Au(111) on a t-HfO2(001) substrate; r²SCAN+rVV10; shortest distance across: 2.36 Å; interface dipole: 0.16 eV
triclinic C31H34Co3O6P3 (P1, #1); HSE06 hybrid DFT; calculated band gap: 3.2 eV
Ir3Si(001)/Lu2O3(100) interface; r²SCAN+rVV10 with HSE06 band edges (remark: this method failed a lab check: a barrier's change between two metals on one substrate); electron barrier: 2.36 eV; hole barrier: 3.35 eV
monoclinic Cs3PuO4(OH)2·3H2O (C2/c, #15); r2SCAN meta-GGA; elastic constant (C44): 9.2 GPa; elastic constant (C55): 11.5 GPa; elastic constant (C66): 11.7 GPa; elastic constant (C15): 4.4 GPa; elastic constant (C25): -0.6 GPa; elastic constant (C35): 7.1 GPa
GaCl3 (C2/m); AM05 (remark: it relaxed far from the starting structure); calculated band gap: 4.8 eV
non-crystalline tantalum lutetium aluminum oxide (Lu/(Ta+Lu+Al) = 0.35, Al/(Ta+Lu+Al) = 0.11); r²SCAN+rVV10 (remark: a learned potential made the glass); electronic dielectric constant: 4.08; static dielectric constant: 17.3
cubic BaPt3P3 (Pm-3n, #223); r2SCAN meta-GGA; states at the Fermi level: 0.60 per eV per atom
C13Sb2H2Br6 (P-1); r²SCAN+rVV10; bulk modulus: 28 GPa
ZnWO4 (P2/c); PBE0; isotropic shear modulus: 49.0 GPa; isotropic Young's modulus: 133 GPa; isotropic Poisson's ratio: 0.352; elastic constant C11: 237 GPa; elastic constant C12: 96.9 GPa; elastic constant C13: 122 GPa
trigonal SnGe5 (P3m1, #156), at 6 gigapascals; r2SCAN meta-GGA; density of states within about 0.2 eV of the Fermi level: 0.020 states/eV per atom
tetragonal MnFe2Pt (I4/mmm, #139), at the lattice parameters of MnFe2Ni; PBEsol+DMFT; largest lasting moment of a d shell in the paramagnet: 1.138 μB; largest instantaneous moment of a d shell: 2.321 μB; mass enhancement of the quasiparticles: 2.093
cubic ZnMn2Se4 (Fd-3m, #227); r2SCAN meta-GGA; permittivity at 633 nm (ε1): 2.9; permittivity at 633 nm (ε2): 5.3
orthorhombic tungsten trioxide (Pnma, #62); r²SCAN+SOC (remark: The undoped crystal's own electrons and holes change the coefficient by 10 μV/K or more up to 10¹⁹ per cm³ at 900 K, and the second set's often at heavier doping and lower temperature too. Those values hang on the gap, and on giving electrons and holes the same relaxation time. r2SCAN usually makes a gap too narrow. HSE06 gives these bands a gap of 1.95 eV); undoped conductivity over relaxation time (a, 900 K): 0.025 ×10¹⁸ per Ω m s; undoped conductivity over relaxation time (b, 900 K): 0.026 ×10¹⁸ per Ω m s; undoped conductivity over relaxation time (c, 900 K): 0.023 ×10¹⁸ per Ω m s
rhombohedral COTe (R3m, #160), at 1 gigapascals; HSE06+BSE; binding energy of the lowest direct exciton: 2.083 eV; energy of the lowest bright exciton: 3.165 eV
monoclinic NbSe2Br2 (C2/m, #12), hole transport; HSE06+SOC; Seebeck coefficient at 300 K (doping 1e+18 per cm³): 629 μV/K; Seebeck coefficient at 300 K (doping 1e+19 per cm³): 432 μV/K; Seebeck coefficient at 300 K (doping 1e+20 per cm³): 238 μV/K; Seebeck coefficient at 300 K (doping 1e+21 per cm³): 86 μV/K
tetragonal GdMg (P4/mmm, #123); r2SCAN meta-GGA; field gradient Vzz (Gd): 2.35 ×10²¹ V/m²; field gradient's asymmetry (Gd): 0.00; quadrupole coupling size (Gd): 72.0 MHz; highest NQR line (Gd): 36.0 MHz; field gradient Vzz (Mg): -0.15 ×10²¹ V/m²; field gradient's asymmetry (Mg): 0.00
tetragonal Ir2CrGe (I4/mmm, #139); r2SCAN meta-GGA; mean Bader charge (Ir): -0.78 e; mean Bader charge (Cr): 1.08 e; mean Bader charge (Ge): 0.49 e
Gd3Si2O6Cl5 (C2/m), 155Gd Mössbauer spectrum; r2SCAN meta-GGA; mean isomer shift against a source in SmPd3: 0.56 mm/s
monoclinic Ti2VTe4 (C2/m, #12); r²SCAN+rVV10; elastic constant (C44): 42.8 GPa; elastic constant (C55): 34.2 GPa; elastic constant (C66): 40.2 GPa; elastic constant (C15): -13.0 GPa; elastic constant (C25): 6.6 GPa; elastic constant (C35): 5.5 GPa
PrZr2F11 (Ibam); r2SCAN meta-GGA; mean phonon frequency (Pr): 154 cm-1; mean phonon frequency (Zr): 261 cm-1; mean phonon frequency (F): 284 cm-1
MoCoB (Pnma), electrons; HSE06+SOC; Seebeck coefficient at 300 K (doping 1e+18 per cm³): 1 μV/K; Seebeck coefficient at 300 K (doping 1e+19 per cm³): 1 μV/K; Seebeck coefficient at 300 K (doping 1e+20 per cm³): 0 μV/K; Seebeck coefficient at 300 K (doping 1e+21 per cm³): -9 μV/K
orthorhombic CdHf2TeO8 (Cmmm, #65); r2SCAN meta-GGA; electrons per atom (filled shells, Cd 4d): 9.9; band centre from the valence band top (filled shells, Cd 4d): -6.08 eV; electrons per atom (filled shells, Hf 5d): 1.7; band centre from the valence band top (filled shells, Hf 5d): -3.49 eV; electrons per atom (filled shells, Te 5s): 0.7; band centre from the valence band top (filled shells, Te 5s): -9.88 eV
non-crystalline silicon magnesium boron oxide (Mg/(Si+Mg+B) = 0.31, B/(Si+Mg+B) = 0.18); r²SCAN with HSE06's shift (remark: a learned potential made the glass); calculated Tauc gap: 6.473 eV; refractive index at 633 nm: 1.545
rhombohedral strontium stannate (R-3, #148); r2SCAN meta-GGA; bulk modulus: 124 GPa